First-principles data

| compound | space group | functional | result |
|---|---|---|---|
| CuIn5Se4S4 | #111 | r²SCAN+rVV10 and r²SCAN | single-crystal elastic constant C11 54.2 GPa; single-crystal elastic constant C12 35.5 GPa; single-crystal elastic constant C13 30.3 GPa; single-crystal elastic constant C33 51.5 GPa; single-crystal elastic constant C44 25.5 GPa; single-crystal elastic constant C66 32.7 GPa |
| KCd(CO3)F | #188 | r²SCAN | single-crystal elastic constant C11 79.1 GPa; single-crystal elastic constant C12 41.0 GPa; single-crystal elastic constant C13 26.9 GPa; single-crystal elastic constant C33 106 GPa; single-crystal elastic constant C44 15.9 GPa |